Simulation summary

Formula & Space group & Method & Result \\
\hline
Hf5Al2C3 & R-3m & DFT (PBEsol) & conventional cell volume (hexagonal axes, Z = 3) 465.0 Å³ \\
TaNbNiAl5 & Pmm2 & DFT (r2SCAN) & conventional cell volume 121.7 Å³; number of atoms in the cell 8 \\
SrPbBr2Cl2 & P-4m2 & DFT (r2SCAN) & conventional cell volume 187.6 Å³; number of formula units Z 1 \\
Ba2Ti5O9 & Pmm2 & r2SCAN+U & conventional cell volume 198.9 Å³; number of atoms in the cell 16 \\